Calculated properties

Crystal & Space group & Method & Result \\
\hline
thallium nickel platinum bromide (Tl$_4$NiPtBr$_8$) & I4/mmm & hybrid DFT (HSE06) & volume of the unit cell (28 atoms) 1005 Å³; volume per atom 35.89 Å³ \\
Fe$_2$PdPt$_6$ intermetallic & C2/m & DFT (r2SCAN) & unit-cell volume 264.8 Å³; number of atoms in the cell 18 \\
calcium nitride fluoride & R-3m & PET-MAD-S 1.6 (machine-learned potential) & unit cell volume (hexagonal axes, 12 atoms) 185.5 Å³ \\
Zr$_3$Ti$_3$Ir$_2$ intermetallic & R32 & PET-OMat-S (machine-learned potential) & volume of the unit cell (hexagonal axes, 24 atoms) 428.8 Å³ \\
BaSmPt$_4$ intermetallic & F-43m & MACE-MPA-0 (machine-learned potential) & unit cell volume (24 atoms) 496.9 Å³; volume per atom 20.70 Å³ \\
B2O3-I & P3121 & DFT (PBE) & unit cell volume 149.7 Å³; number of formula units Z 3; volume per atom 9.980 Å³ \\
indium gallium scandium nitride (InGaSc$_2$N$_4$) & R3m & DFT (PBEsol) & cell volume (hexagonal axes) 331.0 Å³; number of atoms in the cell 24; volume per atom 13.79 Å³ \\
samarium manganese gallium sulfide (Sm$_3$MnGaS$_7$) & P6$_3$ & DFT (r2SCAN) & conventional cell volume (24 atoms) 518.9 Å³ \\
erbium cobalt boride (ErCoB$_2$) & Pnma & DFT (r2SCAN) & cell volume V (Z = 4) 177.8 Å³; volume per atom 11.11 Å³ \\
CuO & Fm-3m & DFT (PBEsol) & conventional cell volume 73.49 Å³; number of atoms in the cell 8 \\
barium lead titanium oxide (BaPbTi$_2$O$_6$) & Amm2 & hybrid DFT (HSE06) & unit cell volume 267.6 Å³; number of atoms in the cell 20 \\
In$_2$Si$_2$O$_5$ & Fm-3m & DFT (r2SCAN) & cell volume (Z = 16) 2863 Å³ \\